{"formula": "CsCl-type CsBr", "sg": "Pm-3m", "xc": "TPSS", "cell volume [Å³]": 84.15, "number of atoms in the cell": 2, "volume per atom [Å³]": 42.08}
{"formula": "orthorhombic K2BiAs", "sg": "P212121", "xc": "r²SCAN+rVV10", "volume of the unit cell [Å³]": 563.8, "number of atoms in the cell": 16, "volume per atom [Å³]": 35.24}